DFT results

r2SCAN run on orthorhombic beryllium silicon nitride finished: electron-phonon contribution to the band gap temperature coefficient at 300 K (fixed lattice) = -0.29 meV/K, electron-phonon zero-point renormalization of the band gap (fixed lattice) = -455 meV, electron-phonon renormalization of the band gap at 300 K (fixed lattice) = -488 meV
r2SCAN run on BaTiO3 (Amm2) finished: electron-phonon contribution to the band gap temperature coefficient at 300 K (fixed lattice) = -0.20 meV/K, electron-phonon zero-point renormalization of the band gap (fixed lattice) = -414 meV, electron-phonon renormalization of the band gap at 300 K (fixed lattice) = -421 meV
r2SCAN run on chalcopyrite copper aluminum ditelluride finished: temperature coefficient of the band gap at 300 K = -0.48 meV/K, ΔEg(ZPR) = -69 meV, Eg(300 K) − Eg(static lattice) = -170 meV, temperature-induced bandgap shift from 0 K to 300 K = -101 meV, orientationally averaged clamped-ion permittivity = 8.60
r2SCAN run on wurtzite-derived zinc silicon nitride finished: temperature coefficient of the band gap at 300 K = -0.52 meV/K, ΔEg(ZPR) = -389 meV, Eg(300 K) − Eg(static lattice) = -468 meV, temperature-induced bandgap shift from 0 K to 300 K = -79 meV, orientationally averaged clamped-ion permittivity = 4.80
r2SCAN run on SiS2-type beryllium bromide finished: electron-phonon contribution to the band gap temperature coefficient at 300 K (fixed lattice) = -0.51 meV/K, electron-phonon zero-point renormalization of the band gap (fixed lattice) = -253 meV, electron-phonon renormalization of the band gap at 300 K (fixed lattice) = -340 meV
r2SCAN run on MoN4Zn3 (Pmn21, No. 31) finished: thermal expansion contribution to the band gap temperature coefficient at 300 K = -0.02 meV/K, zero-point lattice expansion (ZPLE) contribution to the band gap ZPR = -7 meV, thermal expansion contribution to the band gap renormalization at 300 K (including zero-point expansion) = -11 meV